compound & symmetry & case & functional & result \\
\hline
LaCuSe$_2$ & P2$_1$/c, #14 & La$_\text{Cu}$, growth conditions giving the lowest defect formation energy & r²SCAN with HSE06 band edges & formation energy for E$_F$ in the middle of the band gap 3.55 eV \\
MgPtP & P$\bar{6}$m2, #187 & - & optB88-vdW & frequency of the lowest Γ-point optical mode (negative values denote imaginary frequencies) 141.4 cm-1 \\
Mg2Nb2O7 & C2/m & (110) surface, 15.5 Å film & mTASK & surface ionization potential (IP) 7.34 eV \\
Rb2KTlI4 & P2/m & - & r²SCAN & average volume per atom 47.4 Å³/atom \\
Ga$_3$Sn$_2$ & R$\bar{3}$m, #166 & - & r²SCAN & Ga 4s orbital occupancy per atom 1.2; mean energy of the filled gallium 4s states measured from the Fermi level -5.95 eV; Ga 4p orbital occupancy per atom 1.9; mean energy of the filled gallium 4p states measured from the Fermi level -3.82 eV; Sn 5s orbital occupancy per atom 1.5; mean energy of the filled tin 5s states measured from the Fermi level -6.81 eV \\
Sr$_2$VO(AsO$_4$)$_2$ & Cc, #9 & - & r²SCAN+U & energy above hull (E$_{hull}$) 0.0 meV atom⁻¹; density 4.74 g cm⁻³ \\
BaGe$_3$ & I4/mmm, #139 & - & HSE & average DOS within approximately ±0.4 eV of the Fermi level 0.335 states/eV per atom \\
Al$_5$N$_2$As$_3$ & Imm2, #44 & - & GGA-PBEsol & frequency of the lowest Γ-point optical mode (negative values denote imaginary frequencies) 86.37 cm-1 \\
CuTi$_4$Se$_8$ & F$\bar{4}$3m, #216 & - & r²SCAN & avg. spin mag. moment per Ti (own + induced) 0.15 μB \\
Cs$_2$AuIrCl$_6$ & Fm$\bar{3}$m, #225 & - & HSE & calculated smallest direct gap 1.435 eV \\
manganosite (manganese(II) oxide) & - & - & derived from harmonic phonons (r²SCAN+U, with PBEsol+U's Born charges) & harmonic volumetric heat capacity at 298 K (r2SCAN+U) 3.25 MJ/(m³·K) \\
PbBi$_3$ & R$\bar{3}$m, #166 & - & r²SCAN+rVV10 & transport spin polarisation P$_t$ (negative for minority spin) 0.00 %; root-mean-square band velocity at E$_F$ 8.33 10⁵ m/s; smallest unscreened plasma frequency for any polarisation direction 4.77 eV; product of bulk resistivity and electron mean free path 17.2 10⁻¹⁶ Ω m²; ρλ along the best axis 14.0 10⁻¹⁶ Ω m²; product of bulk resistivity and mean free path along the least favourable axis 19.4 10⁻¹⁶ Ω m² \\